Computed values

BaNi(PO4)2 (space group P-3) | r2SCAN+U shifted to the HSE06 gap | direct absorption onset at α = 1 μm⁻¹: 2.77 eV | computed E_onset − Eg: 0.03 eV | direct absorption onset at α = 10 μm⁻¹: 2.78 eV | direct absorption coefficient at 589 nm: 0.00 per μm | limiting efficiency of a 0.5-micrometre-thick solar cell based on the direct absorption spectrum: 7.5 %
monoclinic La1 Ni1 Y1 (space group P2₁/m) | r2SCAN | V/N: 26.9 Å³ per atom
hexagonal Ba1 Sn3 (space group P6₃/mmc) | r2SCAN | formation energy per atom: -0.49 eV per atom; vs measured: formation enthalpy = -46.5 kcal/mol (298 K)
tetragonal Dy2 Mg1 Si2 (space group P4/mbm) | r2SCAN | formation energy per atom: -0.79 eV per atom